Task: estimate the r²SCAN+rVV10 result for Ag5BiSeS3 (Cmc2_1).
Answer: net moment per formula unit 0.00 μB

Q: What does r²SCAN+rVV10 give for CrSeBr (Pmmn) (remark: the magnetic order is undecided)?
A: The net moment per formula unit is 3.0 μB.

Q: What does PBEsol give for TiPbCSn (Pmm2) (remark: another spin order may be lower)?
A: The net moment per formula unit is 1.59 μB.

Q: What does r2SCAN give for WMnCo2 intermetallic (Cmcm)?
A: The net moment per formula unit is 6.81 μB.

Task: estimate the r²SCAN+U result for Ca16Cr15TeO48 (P-1) (remark: the magnetic order is undecided).
Answer: net moment per formula unit 24.0 μB

Task: estimate the r²SCAN+rVV10 result for iron tantalum oxide (FeTaO4) (F222).
Answer: net moment per formula unit 0.00 μB

Q: What does r²SCAN+rVV10 give for SbBSeS3 (Pbca)?
A: The net moment per formula unit is 0.00 μB.

Task: estimate the r2SCAN result for MnNi5 intermetallic (Cmmm).
Answer: net moment per formula unit 7.03 μB

Q: What does r2SCAN give for Au3NbTe4 (P63/mmc)?
A: The net moment per formula unit is 0.00 μB.

Task: estimate the r2SCAN result for potassium strontium aluminum silicide (K2SrAl4Si4) (I4/mmm).
Answer: net moment per formula unit 0.00 μB

Q: What does PBEsol give for Mo2MnVPt4 intermetallic (Cmmm) (remark: another spin order may be lower)?
A: The net moment per formula unit is 2.19 μB.

Task: estimate the r2SCAN result for sodium cadmium arsenide (NaCdAs) (P6_3mc).
Answer: net moment per formula unit 0.00 μB

Q: What does r2SCAN give for LaAgSn intermetallic (P6_3mc)?
A: The net moment per formula unit is 0.00 μB.

Task: estimate the r2SCAN result for cesium rubidium vanadium oxide (CsRb2V3O6) (P1).
Answer: net moment per formula unit 0.00 μB

Q: What does AM05 give for TiAu2Cu (P4/mmm)?
A: The net moment per formula unit is 0.00 μB.

Q: What does r²SCAN+rVV10 give for Na2Si4O9 (P-1)?
A: The net moment per formula unit is 0.00 μB.